| Compound | Space group | Functional | Electronic heat capacity coefficient γ [mJ/(mol K²)] |
|---|---|---|---|
| Ca3V2O7 | I4/mmm | PBEsol+DMFT | 13.96 |
| MoNb2 | No. 63 | PBEsol+DMFT | 6.525 |